DFT results

| Compound | Symmetry | Theory | States at Fermi level with spin-orbit coupling [per eV per atom] |
|---|---|---|---|
| Cs3In2I7 | I4/mmm | r²SCAN+rVV10 | 0.16 |
| Y2Au2GeSi | P-6m2 | DFT (r2SCAN) | 0.38 |
| Au2PtAl | P4mm | DFT (r2SCAN) | 0.29 |
| orthorhombic Mn$_2$PdPt$_3$ | Pmc2$_1$, No. 26 | DFT (r2SCAN) | 0.45 |
| EuIrSiN | P4/nmm | DFT (r2SCAN) | 0.86 |
| SrIn6Sn2 | P-3m1 | DFT (r2SCAN) | 0.36 |
| Ba2Mg3AuSn4 | P-4m2 | DFT (r2SCAN) | 0.31 |
| monoclinic La$_3$Au$_8$Ga$_3$ | C2/m, No. 12 | DFT (r2SCAN) | 0.45 |